DFT results

Formula & Symmetry & Case & Theory & Remark & Result \\
\hline
tetragonal RuTbAsO & P4/nmm & - & r²SCAN with spin–orbit coupling & The undoped crystal's own electrons and holes change the coefficient by 10 μV/K or more up to 10²¹ per cm³ at 300 K, up to 10²¹ at 600 K and up to 10²¹ at 900 K, and the second set's often at heavier doping and lower temperature too. Those values hang on the overlap, and on giving electrons and holes the same relaxation time. r2SCAN can close a real gap. In the DFT code and without spin-orbit coupling, HSE06 gives these bands no gap & thermoelectric power of the undoped crystal parallel to the a axis at 300 K 6 μV/K; thermoelectric power of the undoped crystal parallel to the a axis at 600 K 9 μV/K; thermoelectric power of the undoped crystal parallel to the a axis at 900 K 10 μV/K; undoped thermopower at 300 K with ∇T along c -15 μV/K; undoped thermopower at 600 K with ∇T along c -30 μV/K; undoped thermopower at 900 K with ∇T along c -38 μV/K \\
orthorhombic Ca$_{7}$Ge$_{3}$N$_{2}$ & Cmmm & (021) surface plane & r2SCAN & - & γ$_{surf}$ 0.90 J/m^2 \\